First-principles data

DFT-PBEsol gives NbRu$_{4}$Sb$_{4}$Ta$_{3}$ (space group P$\bar{4}$3m) an atomic volume of 19.1 Å^3/atom.